{"compound": "AuLi3S2", "space_group": "Ibam, #72", "method": "DFT (r2SCAN)", "C_V at 50 K [J/(mol K)]": 30.0, "C_V at 100 K [J/(mol K)]": 67.8, "C_V at 200 K [J/(mol K)]": 114.6, "C_V at 298 K [J/(mol K)]": 132.0, "C_V at 600 K [J/(mol K)]": 144.6, "C_V at 1000 K [J/(mol K)]": 147.6}
{"compound": "Ru4La3P4", "space_group": "Immm, #71", "method": "DFT (r2SCAN)", "E above hull [meV per atom]": 91, "cohesive energy (E_coh) [eV/atom]": 5.69, "N(E_F) [per eV per atom]": 0.67, "bare linear specific-heat coefficient γ_b [mJ/(mol K²)]": 17.3, "D_calc [g/cc]": 7.67}